| compound | symmetry | method | remark | result |
|---|---|---|---|---|
| monoclinic dipotassium manganate (K2MnO4) | No. 12 | r²SCAN+U+rVV10 | - | net magnetisation 0.00 μB per formula unit |
| tetragonal Co4Pd4Pt5 | No. 87 | SCAN+rVV10 | another spin order may be lower | magnetic moment per formula unit 10.70 μB |
| tetragonal Au3N9Ti10 | No. 99 | r2SCAN | - | net magnetic moment 0.00 μB per formula unit |
| hexagonal Al9BaFe2 | No. 191 | r2SCAN | - | total magnetic moment 0.00 μB per formula unit |
| orthorhombic ErH5Ru2 | No. 65 | r2SCAN | 4f moments left out; the magnetic order is undecided | total spin moment 0.91 μB/formula unit |
| Hf3S4 | P63/mmc | r2SCAN | the magnetic order is undecided | net magnetic moment 0.00 μB per formula unit |
| rhombohedral O2S2Sc3 | No. 166 | r²SCAN+rVV10 | - | total spin moment 0.00 μB per formula unit |
| monoclinic cadmium diarsenide (CdAs2) | No. 14 | r²SCAN+rVV10 | - | net moment per formula unit 0.00 μB |
| triclinic FFeLiO4P | No. 2 | r²SCAN+U | - | magnetic moment 0.00 μB/formula unit |
| monoclinic Ca2N3V | No. 15 | r2SCAN | - | magnetic moment 0.00 μB per formula unit |
| monoclinic As3BGa2O12 | No. 5 | HSE06 | - | magnetic moment per formula unit 0.00 μB |
| zircon-type hafnium(IV) silicate | - | r²SCAN0 | - | magnetic moment per formula unit 0.00 μB |
| ThBC | P4122 | r²SCAN+rVV10 | - | net moment 0.00 μB/formula unit |
| orthorhombic iron hemiboride (Fe2B) | No. 58 | PBE | - | net magnetic moment 3.8 μB/formula unit |
| cubic GaN6Nb3 | No. 206 | r2SCAN | - | net magnetisation 0.00 μB per formula unit |
| trigonal Bi2SbTe3 | No. 164 | rev-vdW-DF2 | - | net magnetic moment 0.00 μB per formula unit |
| monoclinic Cu2Li2PuSe4 | No. 12 | r2SCAN | - | net magnetisation 0.00 μB per formula unit |
| Ba2Hf7O16 | R-3 | r²SCAN0 | - | total magnetic moment 0.00 μB per formula unit |
| tetragonal CuMg4O5 | No. 87 | r²SCAN+rVV10 | - | total spin moment 0.00 μB per formula unit |
| orthorhombic CsF6GaZn | No. 74 | PBE | - | net moment 0.00 μB/formula unit |
| trigonal Cd2KLaO4 | No. 164 | r2SCAN | - | total magnetic moment 0.00 μB/formula unit |
| hexagonal Co3Ti | No. 194 | PBEsol | - | magnetic moment 2.74 μB per formula unit |
| RaPu(PO4)2 | C2/c | r²SCAN+U | - | total magnetic moment 4.00 μB/formula unit |
| orthorhombic Rh3Si2Te4 | No. 61 | r²SCAN+rVV10 | - | total magnetic moment 0.00 μB/formula unit |
| tetragonal As2Li2MgNi | No. 122 | r²SCAN+rVV10 | - | total spin moment 0.00 μB/formula unit |
| tetragonal BaCoCu2O4 | No. 123 | r2SCAN | doubtful: the run may have ended in a false, metastable or unconverged electronic or spin state; another spin order may be lower | total magnetic moment per formula unit 2.16 μB |
| orthorhombic CeO4ScSr | No. 36 | r²SCAN+U | the magnetic order is undecided | magnetic moment 1.00 μB per formula unit |
| monoclinic Bi2MgS4 | No. 12 | HSE06 | - | magnetic moment 0.00 μB per formula unit |
| rhombohedral Na2O6RhTi | No. 146 | r2SCAN | - | net magnetisation 0.00 μB per formula unit |
| tetragonal ClO3SmSn2 | No. 129 | r²SCAN+rVV10 | 4f moments left out | total magnetic moment per formula unit 0.00 μ_B |
| tetragonal FeMnNi6 | No. 123 | PBE | - | total spin moment 10.02 μB per formula unit |
| orthorhombic CoFeNiPt | No. 47 | TPSS | - | magnetic moment 5.66 μB per formula unit |